DFT results

Cs2Te (Pnma) was studied in r²SCAN, where its atomic volume equals 53.2 Å3/atom.

tetragonal NaMn$_{2}$SbTe (P4/nmm) was studied in r2SCAN+rVV10, where its largest local moment equals 4.16 μ_B, its magnetization equals 0.00 T and its energy of the lowest non-ferromagnetic order relative to the ferromagnetic state equals -351 meV per magnetic atom.

Ru2CuAl (Fm-3m) was studied in GGA-PBEsol, where its density of states within about 0.2 eV of the Fermi energy equals 1.192 states/eV per atom, its average v$_{F}$ equals 3.629 10⁵ m/s, its arithmetic mean of the Voigt and Reuss shear moduli equals 101.3 GPa, its isotropic Young's modulus in the Voigt–Reuss–Hill (VRH) scheme equals 264.9 GPa, its polarization-averaged intraband plasma energy equals 6.644 eV and its (ρλ)_avg over directions equals 5.283 10⁻¹⁶ Ω m².

cubic NaZn$_{3}$ (Pm$\bar{3}$m) was studied in PBE+D3(BJ) (remark: doubtful), where its density of states within about 0.2 eV of the Fermi energy equals 0.319 states/eV per atom and its average v$_{F}$ equals 11.69 10⁵ m/s.

tetragonal CoRuAl$_{2}$ (P4/mmm) (superlattice, 1/1 stacking) was studied in PET-OMat-S (machine-learned potential), where its bulk modulus equals 180 GPa.

rhombohedral WNbC (R3m) was studied in r²SCAN, where its density of states within about 0.2 eV of the Fermi energy equals 0.554 states/eV per atom and its average v$_{F}$ equals 5.135 10⁵ m/s.

Within r²SCAN, tetragonal Ce$_{3}$Mo$_{2}$N$_{6}$ (I4/mmm) is found to have a crystallographic density D$_{x}$ of 7.62 g/cm^3, a decomposition energy ΔE$_{d}$ (compound minus competing phases) of 42 meV per atom, a cohesive energy of 5.99 eV per atom and a DOS(E$_{F}$) of 0.61 per eV per atom.

orthorhombic Pd$_{5}$TlP$_{3}$ (Cmcm) was studied in a learned potential, quasi-harmonic to first order, on a structure that the potential relaxed and DFT didn't, where its MLIP-predicted CLTE at T = 300 K, averaged over the three axes equals 13.7 ppm/°C, its MLIP-predicted mode-averaged Gruneisen parameter at T = 300 K equals 2.20, its (∂P/∂T)_V at 300 K from a machine-learned interatomic potential equals 5.10 MPa/K, its axial thermal expansivity along a at T = 300 K using a machine-learned force field equals 1.8 ppm/°C, its MLIP-predicted axial thermal expansion coefficient α$_{b}$ at 300 K equals 17.9 ppm/°C and its coefficient of linear thermal expansion parallel to c at 300 K (machine learning force field) equals 21.3 ppm/°C.